Simulation summary

According to r²SCAN, Pb7Bi2 (space group P-31m) has a unit cell volume of 282.6 Å³ and a number of atoms in the cell of 9.

According to vdW-DF-cx, tetragonal ZnMn2O4 (space group I4_1/amd, No. 141) has a unit cell volume (Z = 4) of 298.5 Å³.

At the r²SCAN level, orthorhombic Ca4Cu3Zn (space group Pmm2, No. 25) shows a volume of the conventional unit cell (8 atoms) of 195.0 Å³.

According to PBEsol, tetragonal Hf2OsPdP2 (space group P-4m2, No. 115) has a volume of the unit cell (6 atoms) of 105.2 Å³ and a volume per atom of 17.54 Å³.

According to rev-vdW-DF2, Ba(PF6)2 (space group P-1) has a unit-cell volume (Z = 2) of 411.0 Å³.

According to PET-OMAD-S (machine-learned potential), tetragonal InBN2 (space group P-4m2, No. 115) has a volume of the unit cell of 39.72 Å³ and a number of formula units Z of 1.

At the TM level, tetragonal Pb2Si3C4Ge (space group I-4m2, No. 119) shows a unit cell volume of 299.1 Å³ and a number of formula units Z of 2.

At the SevenNet-0 (machine-learned potential) level, monoclinic ZrNbW2C2 (space group Pm, No. 6) shows a volume of the unit cell (Z = 1) of 83.80 Å³.

At the PBEsol level, cubic double perovskite Ba2YNbO6 shows a cell volume (40 atoms) of 594.0 Å³.

According to r²SCAN, YMnSi (space group P4/nmm) has a cell volume of 116.0 Å³ and a number of formula units Z of 2.

According to r²SCAN, hexagonal NaReN2 (space group P6_3/mmc, No. 194) has a volume of the conventional unit cell (8 atoms) of 84.00 Å³.

According to PBEsol, monoclinic MgBeH2F2 (space group C2, No. 5) (remark: doubtful: two programs disagree under PBEsol) has a cell volume V (12 atoms) of 181.6 Å³ and a volume per atom of 15.13 Å³.

At the r²SCAN level, NaLiZn2F8 (space group C2/m) shows a unit-cell volume (24 atoms) of 279.8 Å³.

According to revTPSS, tetragonal NaSnSb (space group P4/nmm, No. 129) has a volume of the unit cell of 195.6 Å³, a number of formula units Z of 2 and a volume per atom of 32.60 Å³.

At the PBE level, cubic Ca2AuBi (space group Fm-3m, No. 225) shows a unit cell volume (Z = 4) of 442.4 Å³.

At the r²SCAN level, tetragonal BaAl4 (space group I4/mmm, No. 139) shows a volume of the unit cell of 236.7 Å³ and a number of formula units Z of 2.

According to r²SCAN, monoclinic VO (space group C2/m, No. 12) has a unit cell volume (Z = 10) of 195.2 Å³ and a volume per atom of 9.760 Å³.

At the PBEsol level, rock-salt MgS (space group Fm-3m, No. 225) shows a cell volume of 139.1 Å³ and a number of formula units Z of 4.

According to r²SCAN, monoclinic Ba2MgZnGe2 (space group C2/m, No. 12) has a unit cell volume of 703.3 Å³ and a number of formula units Z of 4.

According to PBE+D4, hexagonal InGaO2 (space group P6_3/mmc, No. 194) has a unit cell volume of 104.1 Å³ and a number of formula units Z of 2.

At the r²SCAN level, NbMn6RuAs2 (space group P4mm) shows a volume of the conventional unit cell (10 atoms) of 148.1 Å³ and a volume per atom of 14.81 Å³.

According to r2SCAN+U, orthorhombic MnV2O5 (space group Cmcm, No. 63) has a volume of the conventional unit cell of 422.1 Å³ and a number of formula units Z of 4.

According to r²SCAN, orthorhombic VRhP (space group Pnma, No. 62) has a unit cell volume (Z = 4) of 159.2 Å³ and a volume per atom of 13.27 Å³.

According to PBEsol, orthorhombic TlCuZrSe3 (space group Cmcm, No. 63) has a volume of the unit cell of 546.8 Å³ and a number of atoms in the cell of 24.

According to optPBE-vdW, GeSi5C2 (space group R3m) has a cell volume (hexagonal axes) of 372.7 Å³ and a number of formula units Z of 3.

At the PBEsol level, orthorhombic CaRh2C2 (space group Fddd, No. 70) shows a cell volume V of 534.2 Å³ and a number of formula units Z of 8.

According to LDA, trigonal GeSSe (space group P3m1, No. 156) has a unit cell volume (Z = 1) of 60.22 Å³ and a volume per atom of 20.07 Å³.

At the r2SCAN+rVV10 level, orthorhombic SO2 (space group Aea2, No. 41) shows a unit-cell volume (12 atoms) of 203.5 Å³ and a volume per atom of 16.96 Å³.

At the r²SCAN level, triclinic Hg4In3 (space group P-1, No. 2) shows a cell volume of 184.9 Å³ and a number of formula units Z of 1.

At the PBEsol level, Cd2SiO4 (space group I4/mmm) shows a unit cell volume of 145.9 Å³ and a number of formula units Z of 2.

At the r²SCAN level, cubic KLiTlGaF6 (space group F-43m, No. 216) shows a unit cell volume of 527.2 Å³ and a number of atoms in the cell of 40.

According to PET-OMat-S (machine-learned potential), tetragonal LaInN2 (space group P4/mmm, No. 123) has a cell volume of 65.40 Å³, a number of atoms in the cell of 4 and a volume per atom of 16.35 Å³.